DFT results

compound  symmetry  method  result
Ga5Al3P8  R3m, no. 160  PET-OMAD-S (machine-learned potential)  unit cell volume (hexagonal axes) 971.6 Å³; number of formula units Z 3
ScMgZrAg  P4mm  r2SCAN  unit cell volume (4 atoms) 84.76 Å³; volume per atom 21.19 Å³
Mg7Ni3O9  P2/m, no. 10  r2SCAN  unit cell volume (Z = 1) 179.0 Å³
Hf2GeSiO8  I-4, no. 82  PBEsol  unit cell volume 237.7 Å³; number of formula units Z 2; volume per atom 9.903 Å³